{"compound": "ScCuGe2", "space_group": "Cmcm", "method": "r2SCAN meta-GGA", "states at the Fermi level [per eV per atom]": 0.31}
{"compound": "Y2Pt4CuSb3", "space_group": "P-4m2", "method": "r2SCAN meta-GGA", "states at the Fermi level [per eV per atom]": 0.45}
{"compound": "ScZr4As5", "space_group": "Immm", "method": "r2SCAN meta-GGA", "states at the Fermi level [per eV per atom]": 0.46}
{"compound": "Sr2Pt3ZnSn4", "space_group": "P-4m2", "method": "r2SCAN meta-GGA", "states at the Fermi level [per eV per atom]": 0.39}
{"compound": "Ta2Co", "space_group": "I4/mcm", "method": "r2SCAN meta-GGA", "states at the Fermi level [per eV per atom]": 0.80}
{"compound": "antiperovskite Sc3PbB", "method": "r2SCAN meta-GGA", "states at the Fermi level [per eV per atom]": 0.22}
{"compound": "V14WMo", "space_group": "Cmmm", "method": "r2SCAN meta-GGA", "states at the Fermi level [per eV per atom]": 1.17}
{"compound": "Co5NiIr6", "space_group": "Immm", "method": "r2SCAN meta-GGA", "states at the Fermi level [per eV per atom]": 0.76}
{"compound": "Zr4GaGe", "space_group": "I422", "method": "r2SCAN meta-GGA", "states at the Fermi level [per eV per atom]": 0.72}
{"compound": "Hf3Ni2Au3", "space_group": "P-62m", "method": "r2SCAN meta-GGA", "states at the Fermi level [per eV per atom]": 0.60}
{"compound": "L21 Rh2CuSn", "method": "r2SCAN meta-GGA", "states at the Fermi level [per eV per atom]": 0.39}
{"compound": "Hf6Co16Si7", "space_group": "Fm-3m", "method": "r2SCAN meta-GGA", "states at the Fermi level [per eV per atom]": 0.39}
{"compound": "Y5Mg4Pd", "space_group": "P4/mmm", "method": "r2SCAN meta-GGA", "states at the Fermi level [per eV per atom]": 0.74}
{"compound": "KCeThTe6", "space_group": "Amm2", "method": "r²SCAN+rVV10", "states at the Fermi level [per eV per atom]": 0.40}
{"compound": "PtAsO4", "space_group": "I41md", "method": "r2SCAN meta-GGA", "states at the Fermi level [per eV per atom]": 0.26}
{"compound": "Zn5Ga3", "space_group": "Cmmm", "method": "r2SCAN meta-GGA", "states at the Fermi level [per eV per atom]": 0.28}
{"compound": "Nb3Al2C", "space_group": "P4132", "method": "r2SCAN meta-GGA", "states at the Fermi level [per eV per atom]": 0.29}
{"compound": "SrRh3Al2", "space_group": "P6/mmm", "method": "r2SCAN meta-GGA", "states at the Fermi level [per eV per atom]": 0.43}
{"compound": "V4Rh3Ir2", "space_group": "C2/m", "method": "r2SCAN meta-GGA", "states at the Fermi level [per eV per atom]": 0.78}
{"compound": "Cr2TiSe4", "space_group": "C2/m", "method": "r2SCAN meta-GGA", "states at the Fermi level [per eV per atom]": 0.11}
{"compound": "Sr3Pt4Zn7", "space_group": "C2/m", "method": "r2SCAN meta-GGA", "states at the Fermi level [per eV per atom]": 0.42}
{"compound": "PdPt3Sb8", "space_group": "R-3", "method": "r2SCAN meta-GGA", "states at the Fermi level [per eV per atom]": 0.13}
{"compound": "La2YSn2", "space_group": "P4/mbm", "method": "r2SCAN meta-GGA", "states at the Fermi level [per eV per atom]": 0.59}
{"compound": "PdPtIn2", "space_group": "P4/mmm", "method": "r2SCAN meta-GGA", "states at the Fermi level [per eV per atom]": 0.32}
{"compound": "SrCu6Sn6", "space_group": "Immm", "method": "r2SCAN meta-GGA", "states at the Fermi level [per eV per atom]": 0.31}
{"compound": "VNi4Ge", "space_group": "C2/m", "method": "r2SCAN meta-GGA", "states at the Fermi level [per eV per atom]": 0.61}
{"compound": "ZnSc3N2", "space_group": "P63/mmc", "method": "r2SCAN meta-GGA", "states at the Fermi level [per eV per atom]": 0.50}
{"compound": "Ti6FeCo", "space_group": "I4/mmm", "method": "r2SCAN meta-GGA", "states at the Fermi level [per eV per atom]": 1.02}
{"compound": "LaPtZn2Al", "space_group": "Imm2", "method": "r2SCAN meta-GGA", "states at the Fermi level [per eV per atom]": 0.59}
{"compound": "Ba2Pd2Zn3", "space_group": "C2/m", "method": "r2SCAN meta-GGA", "states at the Fermi level [per eV per atom]": 0.46}
{"compound": "Ta10TeSe3", "space_group": "P4mm", "method": "r²SCAN+rVV10", "states at the Fermi level [per eV per atom]": 0.61}
{"compound": "LaCoSn3", "space_group": "Cmmm", "method": "r2SCAN meta-GGA", "states at the Fermi level [per eV per atom]": 0.50}